Calculated properties

tantalum manganese boride Ta<sub>3</sub>MnB<sub>7</sub> (space group Cmcm)
functional: DFT (r2SCAN)
interband ε2 (0.5 eV): 87
interband ε2 (0.75 eV): 75
interband ε2 (1 eV): 64
interband ε2 (1.25 eV): 46
interband ε2 (1.5 eV): 36
interband ε2 (2 eV): 24

Na2MnP5O15 (space group P21/m)
functional: hybrid DFT (HSE06)
electronic permittivity: 2.47
refractive index: 1.57
birefringence: 0.032
reflectance below the gap: 0.049
electronic polarisability: 23.5 Å³ per formula unit

Rh-Pd compound RhPd<sub>4</sub> (space group R-3m)
functional: DFT (r2SCAN)
log moment slope with log volume: 2.03
hydrostatic bulk modulus: 188 GPa

Y-Ru-Ga compound Y<sub>3</sub>Ru<sub>2</sub>Ga<sub>4</sub> (space group C2/m)
functional: DFT (r2SCAN)
nearest neighbours (Ru–Ga): 2.51 Å
nearest neighbours (Y–Ga): 2.97 Å

rhodium vanadium telluride RhV<sub>2</sub>Te<sub>6</sub> (space group C2/m)
functional: r2SCAN+rVV10
electrons per atom (filled shells, Rh 4d): 8.3
band centre from the Fermi level (filled shells, Rh 4d): -3.08 eV
electrons per atom (filled shells, V 3d): 3.9
band centre from the Fermi level (filled shells, V 3d): -1.74 eV
electrons per atom (filled shells, Te 5s): 1.9
band centre from the Fermi level (filled shells, Te 5s): -11.45 eV

Na2CrU2Se6 (space group C2/m)
functional: hybrid DFT (HSE06)
computed band gap: 0.94 eV

Ba2PdP2 (space group C2/m)
functional: r2SCAN+rVV10
elastic constant (C11): 96.5 GPa
elastic constant (C12): 33.7 GPa
elastic constant (C13): 44.5 GPa
elastic constant (C22): 103 GPa
elastic constant (C23): 37.7 GPa
elastic constant (C33): 91.3 GPa

La-Rh-Pd-Al compound LaRhPdAl<sub>2</sub> (space group P4/nmm)
functional: DFT (r2SCAN)
field gradient Vzz (La): -0.32 ×10²¹ V/m²
field gradient's asymmetry (La): 0.00
quadrupole coupling size (La): 1.58 MHz
highest NQR line (La): 0.338 MHz
field gradient Vzz (Pd): -1.51 ×10²¹ V/m²
field gradient's asymmetry (Pd): 0.00

lithium strontium silver antimonide LiSr<sub>2</sub>AgSb<sub>2</sub> (space group P-6m2)
functional: BEEF-vdW
volume: 29.3 Å³/atom

K-Mg-Bi compound KMgBi (space group P4/nmm), compare: elements
functional: DFT-LDA
volume in LDA: 31.32 Å³ per atom
formation energy in LDA: -0.548 eV per atom

Hf-Ti-Ir-Zn compound HfTiIr<sub>4</sub>Zn<sub>2</sub> (space group I-4m2)
functional: DFT-LDA
density of states within about 0.4 eV of the Fermi level: 0.413 states/eV per atom

manganese aluminum oxide Mn<sub>2</sub>AlO<sub>6</sub> (space group P-31m)
functional: r2SCAN+U
field gradient Vzz (Mn): 0.83 ×10²¹ V/m²
field gradient's asymmetry (Mn): 0.00
quadrupole coupling size (Mn): 6.62 MHz
highest NQR line (Mn): 1.99 MHz
field gradient Vzz (Al): 0.06 ×10²¹ V/m²
field gradient's asymmetry (Al): 0.00

yttrium oxytungstate (space group P2<sub>1</sub>2<sub>1</sub>2<sub>1</sub>), magnesium substituting for yttrium, 4a site (0.02, 0.1, 0.47), most favorable growth conditions for the defect
functional: r2SCAN with HSE06 band edges
formation energy with Fermi level at valence band top (charge +1): 1.11 eV
formation energy with Fermi level at valence band top (charge 0): 1.97 eV
formation energy with Fermi level at valence band top (charge -1): 3.30 eV

rhodium tungsten oxide Rh<sub>2</sub>WO<sub>6</sub> (space group P321)
functional: r2SCANh
formation energy: -1.53 eV/atom

Ge<sub>3</sub>As<sub>2</sub>P (space group C2/m)
functional: r2SCAN+rVV10
formation energy: -0.04 eV/atom

cupric oxide (space group P4<sub>2</sub>/mmc), 300 K
functional: DFT (r2SCAN)
median free path (heat carriers): 94 nm
median speed (heat carriers): 4.4 km/s
median lifetime (heat carriers): 21 ps